Computed values

| formula | space group | functional | result |
|---|---|---|---|
| Cs2PrF5 | Pnma | r2SCAN+rVV10 | shear modulus μ 16 GPa; elastic modulus (E) 42 GPa |
| LiBaGe2 | Pnma, orthorhombic | r²SCAN | shear modulus μ 27.1 GPa; elastic modulus (E) 66.0 GPa; Poisson's coefficient ν 0.22; crystallographic density Dx 4.68 g/cm^3; bulk modulus (K) 38.5 GPa; universal elastic anisotropy index 0.62 |
| Ho3Sc2S7 | Cm, monoclinic | GGA-PBEsol | shear modulus μ 46 GPa; elastic modulus (E) 118 GPa |
| TiNbAs | Pnma, orthorhombic | r²SCAN | shear modulus μ 89 GPa; elastic modulus (E) 227 GPa |